First-principles data

Task: estimate the DFT-LDA result for In2AlP2As in I-4m2.
Answer: elastic constant C13 57.86 GPa, elastic constant C33 101.3 GPa, elastic constant C44 45.92 GPa, Poisson's ratio (Hill) 0.293, Vickers hardness predicted by an empirical model 5.330 GPa and longitudinal sound velocity vl (polycrystalline) 5.132 km/s

Q: What does DFT-LDA give for tetragonal Cu1 Ir1 in P4/mmm, #123?
A: The elastic constant C13 is 252.3 GPa, the elastic constant C33 is 269.3 GPa, the elastic constant C44 is 134.1 GPa, the Poisson's ratio (Hill) is 0.367, the longitudinal sound velocity vl (polycrystalline) is 4.746 km/s and the transverse wave speed cT in a polycrystalline solid is 2.175 km/s.

Task: estimate the DFT (PBEsol) result for trigonal ordered Ga0.5Al0.5P in P3m1, #156.
Answer: elastic constant C13 41.11 GPa, elastic constant C33 180.4 GPa, elastic constant C44 38.53 GPa, Poisson's ratio (Hill) 0.265, Vickers hardness predicted by an empirical model 7.210 GPa and longitudinal sound velocity vl (polycrystalline) 6.782 km/s

Task: estimate the SCAN result for tetragonal Al2 As1 In1 P2 in I-4m2, #119.
Answer: elastic constant C13 60.33 GPa, elastic constant C33 114.6 GPa, elastic constant C44 28.68 GPa, Poisson's ratio (Hill) 0.315, Vickers hardness predicted by an empirical model 5.062 GPa and longitudinal sound velocity vl (polycrystalline) 5.779 km/s

Task: estimate the DFT (PBEsol) result for tetragonal Ge1 Ta1 W1 in I4mm, #107.
Answer: elastic constant C13 163.0 GPa, elastic constant C33 400.5 GPa, elastic constant C44 59.93 GPa, Drude ħω_p (rms average over x, y and z) 5.978 eV, basal-plane Drude plasma energy ħω_p 5.241 eV and Drude plasma frequency for light polarized along c 7.231 eV

Q: What does DFT (PBEsol) give for hexagonal MoP (molybdenum phosphide) in P-6m2, #187 (at 6 GPa)?
A: The elastic constant C13 is 189.3 GPa, the elastic constant C33 is 557.9 GPa, the elastic constant C44 is 200.1 GPa, the Poisson's ratio (Hill) is 0.254, the longitudinal sound velocity vl (polycrystalline) is 7.856 km/s and the transverse wave speed cT in a polycrystalline solid is 4.511 km/s.

Task: estimate the DFT (PBEsol) result for TaRuRhAl in P4mm.
Answer: elastic constant C13 198.4 GPa, elastic constant C33 309.8 GPa, elastic constant C44 112.5 GPa, Drude ħω_p (rms average over x, y and z) 5.023 eV, basal-plane Drude plasma energy ħω_p 4.903 eV and Drude plasma frequency for light polarized along c 5.256 eV

Q: What does r2SCAN meta-GGA give for TaCo2Al in P4/mmm?
A: The elastic constant C13 is 151.7 GPa, the elastic constant C33 is 349.9 GPa, the elastic constant C44 is 127.3 GPa, the Drude ħω_p (rms average over x, y and z) is 5.304 eV, the basal-plane Drude plasma energy ħω_p is 5.231 eV and the Drude plasma frequency for light polarized along c is 5.447 eV.